DFT results

Y2N (P63mc) / PET-OMat-S (machine-learned potential) / unit cell volume: 126.0 Å³ / number of atoms in the cell: 6
Ir2Ni (Immm) / GGA-PBEsol / cell volume V (Z = 2): 77.39 Å³ / volume per atom: 12.90 Å³
TiS (P63/mmc) / HSE / unit-cell volume: 57.64 Å³ / number of atoms in the cell: 4
Li4Tl2ICl5 (I-42m) / GGA-PBEsol / unit-cell volume: 580.4 Å³ / number of atoms in the cell: 24
D019 NbCo₃ / GGA-PBE / unit-cell volume: 95.58 Å³ / number of formula units Z: 2
tetragonal As1 Ca2 Cs1 Rb1 Sb1 (P4mm) / DFT-LDA / cell volume: 217.6 Å³ / number of formula units Z: 1
tetragonal F4 K2 O1 Ti1 (P4mm) / r²SCAN+rVV10 / conventional cell volume (8 atoms): 130.2 Å³
orthorhombic Zr₂TiSi₆ (zirconium titanium silicide) (C222) / r²SCAN / conventional cell volume (18 atoms): 284.4 Å³
cryolite-type Na₃ScF₆ / HSE / volume of the unit cell: 265.9 Å³ / number of formula units Z: 2 / volume per atom: 13.29 Å³
B2 FeAl / r²SCAN / unit cell volume (2 atoms): 23.16 Å³
cubic Co₂₄Ni₅ intermetallic (I4̄3m) / r²SCAN / conventional cell volume: 629.9 Å³ / number of atoms in the cell: 58
tetragonal As1 Cu1 F1 Pb1 (P4/nmm) / GGA-PBEsol / unit cell volume: 140.4 Å³ / number of atoms in the cell: 8